Computed values

AlIn2GaAs3P (Cm)
functional: PET-OMat-S+D3(BJ) (machine-learned potential)
unit cell volume: 397.2 Å³
number of formula units Z: 2

orthorhombic MgScZr₄ (Cmmm)
functional: HSE06
unit-cell volume (12 atoms): 284.7 Å³